Calculated properties

Formula, Symmetry, Method, Result
C40H24F4N2O8Ru2, P-1, r2SCAN+rVV10, energy above hull (E_hull) 269 meV per atom; cohesive energy of the solid 5.45 eV per atom; DOS(EF) 0.09 per eV per atom; bare electronic specific heat coefficient γ 17.6 mJ/(mol K²); density 1.64 g cm⁻³
ScMg2Rh, P4mm, DFT-r2SCAN, energy above hull (E_hull) 67 meV per atom; cohesive energy of the solid 3.69 eV per atom; DOS(EF) 0.45 per eV per atom; bare electronic specific heat coefficient γ 4.20 mJ/(mol K²); density 4.19 g cm⁻³
RhPd2Bi4, C2/m, DFT-r2SCAN, energy above hull (E_hull) 35 meV per atom; cohesive energy of the solid 3.48 eV per atom; DOS(EF) 0.45 per eV per atom; bare electronic specific heat coefficient γ 7.35 mJ/(mol K²); density 11.4 g cm⁻³; formation energy E_f calculated with spin–orbit coupling (SOC) -0.173 eV per atom
CaPd2In2, P4/nmm, DFT-r2SCAN, energy above hull (E_hull) 71 meV per atom; cohesive energy of the solid 3.66 eV per atom; DOS(EF) 0.45 per eV per atom; bare electronic specific heat coefficient γ 5.35 mJ/(mol K²); density 7.10 g cm⁻³
Y8InAl2, Immm, DFT-r2SCAN, energy above hull (E_hull) 93 meV per atom; cohesive energy of the solid 4.10 eV per atom; DOS(EF) 0.73 per eV per atom; bare electronic specific heat coefficient γ 18.9 mJ/(mol K²); density 4.65 g cm⁻³
Ba2ZnGe, P21/m, DFT-r2SCAN, energy above hull (E_hull) 72 meV per atom; cohesive energy of the solid 2.82 eV per atom; DOS(EF) 0.21 per eV per atom; bare electronic specific heat coefficient γ 2.04 mJ/(mol K²); density 4.92 g cm⁻³
Hf2Ni9Sn, P4/mmm, DFT-r2SCAN, energy above hull (E_hull) 10 meV per atom; cohesive energy of the solid 5.19 eV per atom; DOS(EF) 0.15 per eV per atom; bare electronic specific heat coefficient γ 4.2 mJ/(mol K²); density 11.06 g cm⁻³; formation energy E_f calculated with spin–orbit coupling (SOC) -0.372 eV per atom
Ni14AlSi, P4/mmm, DFT-r2SCAN, energy above hull (E_hull) 32 meV per atom; cohesive energy of the solid 4.77 eV per atom; DOS(EF) 1.17 per eV per atom; bare electronic specific heat coefficient γ 44.0 mJ/(mol K²); density 8.56 g cm⁻³